First-principles data

compound & symmetry & system & functional & remark & result \\
\hline
La$_3$AuS$_6$ & P-1, #2 & - & PBE0 & - & lowest zone-centre optic mode frequency (negative when imaginary) 30.23 cm^-1 \\
Ag$_3$SF & R3, #146 & - & DFT-HSE06 & - & high-frequency dielectric constant 5.39; index of refraction (n) 2.32; birefringence magnitude 0.018; sub-bandgap reflectance 0.158; electronic polarizability 13.7 Å³ per formula unit \\
LiNiPaO$_4$ & Imma, #74 & - & r2SCAN+U & - & ΔE$_{hull}$ 128 meV atom⁻¹; density 6.72 g/cm3; DFT+SOC formation energy -2.741 eV atom⁻¹ \\
MgZn$_5$Se$_6$ & P3m1, #156 & - & GW (G0W0@HSE06) & - & computed band gap E$_g$ 3.1 eV \\
Tl$_3$La$_2$PuS$_6$ & C2/m, #12 & - & r2SCAN+rVV10 & - & ΔE$_{hull}$ 9 meV atom⁻¹; cohesive energy (E$_{coh}$) 4.80 eV atom⁻¹; density 6.52 g/cm3; DFT+SOC formation energy -1.618 eV atom⁻¹ \\
bixbyite In2O3 & Ia-3 & Zn on In's site next to interstitial F & DFT-HSE06 & Zn_In–F_i(+1) can rearrange into a lower defect; Zn_In–F_i can rearrange into a lower defect & total magnetic moment in charge state +1 3 μB \\
MgCd$_2$Sn$_2$S$_5$ & R-3m, #166 & - & revTPSS & doubtful: it includes the strain energy of another functional's geometry & formation energy -0.7 eV atom⁻¹ \\
SrBi$_2$S$_4$ & Cmcm, #63 & - & r2SCAN+rVV10 & - & average electron effective mass 0.28 mₑ \\
PdAl$_2$F$_6$ & Fm-3m, #225 & - & DFT-PBEsol & doubtful: two programs disagree under PBEsol & lowest zone-centre optic mode frequency (negative when imaginary) -98.10 cm^-1 \\
SrAu$_2$Ga$_5$ & Immm, #71 & - & DFT-r2SCAN & - & worst-axis ρ$_{0λ}$ 19.9 ×10⁻¹⁶ Ω m² \\
Sc$_4$InAl$_2$N$_7$ & R3m, #160 & - & PET-MAD-S 1.6 (machine-learned potential) & - & lowest zone-centre optic mode frequency (negative when imaginary) 88.37 cm^-1; average κ$_L$ at 300 K 10.27 W/(m K); κ$_L$ perpendicular to c at 300 K 11.86 W/(m K); lattice thermal conductivity in the c direction at 300 K 7.102 W/(m K); average κ$_L$ at 300 K (isotopically pure) 10.28 W/(m K) \\
W3MoS8 & P-6m2 & - & DFT-r2SCAN & - & powder d$_{eff}$ 3.47 pm/V; d$_{max}$ for E(2ω) ∥ E(ω) 5.02 pm/V; Miller δ 0.004 pm/V \\